Simulation summary

We ran r2SCAN meta-GGA on CsPN2 (C2/c) and found that its volume of the unit cell is 317.1 Å³ and its number of formula units Z is 4. When BiInSb2Te6 (Pm) is calculated with rev-vdW-DF2, the cell volume (Z = 1) is 328.3 Å³. When Cd3SCl4 (P-3m1) is calculated with PBE+D3, the unit cell volume (8 atoms) is 190.1 Å³ and the volume per atom is 23.76 Å³. When NiNb₂O₆ (P4₂/n) is calculated with r²SCAN+U, the volume of the conventional unit cell is 410.8 Å³, the number of formula units Z is 4 and the volume per atom is 11.41 Å³. When ZrNbIn (I4mm) is calculated with r²SCAN+SOC, the conventional cell volume (6 atoms) is 125.0 Å³. We ran DFT (PBEsol) on CuAgSn₂N₂O₂ (Pm) and found that its conventional cell volume is 134.5 Å³, its number of formula units Z is 1 and its volume per atom is 16.81 Å³. We ran PET-OMat-S+D3(BJ) (machine-learned potential) on CdHgZn₂Te₄ (P4̄2m) and found that its unit-cell volume is 251.2 Å³ and its number of formula units Z is 1. We ran r2SCAN meta-GGA on TaPtGe (Pnma) and found that its cell volume V (12 atoms) is 191.7 Å³. When Nb₇Mo (I4/mmm) is calculated with r²SCAN+D3(BJ)-ATM, the unit cell volume (16 atoms) is 279.7 Å³. When Hf₂Fe₃Si (P6₃/mmc) is calculated with r2SCAN meta-GGA, the unit cell volume (Z = 2) is 169.3 Å³. We ran r²SCAN+U on NaAgPuI₆ (P312) and found that its conventional cell volume (Z = 1) is 359.9 Å³ and its volume per atom is 39.99 Å³. We ran DFT (PBEsol) on SnPbAuI₇ (P1) and found that its cell volume (10 atoms) is 373.1 Å³. We ran r2SCAN meta-GGA on CdZn₃Se₃Te (Cm) and found that its cell volume is 410.2 Å³ and its number of formula units Z is 2. When NaCl-type SnSe is calculated with r2SCAN meta-GGA, the unit-cell volume (8 atoms) is 216.8 Å³. When Mo₃WIr₂Cu₂ (C222) is calculated with r²SCAN+SOC, the volume of the conventional unit cell is 227.8 Å³ and the number of formula units Z is 2. We ran SevenNet-l3i5 (machine-learned potential) on Fe₂RuPb (Fm3̄m) and found that its unit-cell volume is 246.1 Å³ and its number of atoms in the cell is 16. We ran r2SCAN meta-GGA on Sn2Cd3Te5 (R-3m) and found that its volume of the unit cell (hexagonal axes, Z = 3) is 891.7 Å³. When Mg4Ag15Ga (P4/mmm) is calculated with r2SCAN meta-GGA, the unit cell volume is 347.2 Å³ and the number of formula units Z is 1. When Cu2Au2TiO4 (P-1) is calculated with r²SCAN+U, the unit-cell volume (36 atoms) is 447.5 Å³. When Ti3Mo2 (I4/mmm) is calculated with HSE06 hybrid DFT, the cell volume V (10 atoms) is 162.1 Å³ and the volume per atom is 16.21 Å³. When 3R-MoTe₂ is calculated with r²SCAN+rVV10, the conventional cell volume (hexagonal axes) is 232.4 Å³, the number of atoms in the cell is 9 and the volume per atom is 25.82 Å³. When SrPb₂Te₃ (P3̄m1) is calculated with DFT (PBEsol), the cell volume V is 207.2 Å³, the number of atoms in the cell is 6 and the volume per atom is 34.54 Å³. We ran optB86b-vdW on K₃Nb₂AsSe₁₁ (Cc) and found that its unit-cell volume is 1865 Å³ and its number of formula units Z is 4. We ran r2SCAN meta-GGA on Co2PtPdSi2 (P-4m2) and found that its unit cell volume is 81.56 Å³ and its number of formula units Z is 1. We ran HSE06 hybrid DFT on KErS₂ (P6₃/mmc) and found that its conventional cell volume is 204.8 Å³ and its number of formula units Z is 2. When Sr₃VMnO₈ (R3m) is calculated with SevenNet-0 (machine-learned potential), the volume of the conventional unit cell (hexagonal axes) is 567.6 Å³ and the number of atoms in the cell is 39. We ran r2SCAN meta-GGA on orthorhombic Co₃V₂O₈ and found that its volume of the unit cell is 563.7 Å³, its number of atoms in the cell is 52 and its volume per atom is 10.84 Å³. We ran r2SCAN meta-GGA on Ti3IrCuIn3 (P-6) and found that its conventional cell volume is 140.5 Å³ and its number of formula units Z is 1. We ran r²SCAN+D4 on GeAsS (C2/m) and found that its unit-cell volume is 301.4 Å³ and its number of formula units Z is 4. When δ-WC is calculated with PET-MAD-S 1.6 (machine-learned potential), the unit-cell volume is 21.07 Å³ and the number of formula units Z is 1. When Ru₂PtCuAl₂ (P4mm) is calculated with SevenNet-0 (machine-learned potential) (remark: not the ground state), the cell volume V (6 atoms) is 81.51 Å³. We ran PBE+D3(BJ) on InGaO₂ (R3m) and found that its unit cell volume (hexagonal axes) is 182.1 Å³ and its number of formula units Z is 3.